DFT results

Fe2Co3Mn (P4mm) | SevenNet-0 (machine-learned potential) | unit cell volume 64.24 Å³ | number of atoms in the cell 6
Sn2PtS4Se2 (#12) | r²SCAN+D3(BJ) | unit cell volume 410.5 Å³ | number of atoms in the cell 18 | volume per atom 22.80 Å³
Al11O15N (#1) | r²SCAN+rVV10 | cell volume V (27 atoms) 246.5 Å³
Rb2NaBi (P63/mmc) | r²SCAN+D4 | unit cell volume 345.7 Å³ | number of atoms in the cell 8 | volume per atom 43.22 Å³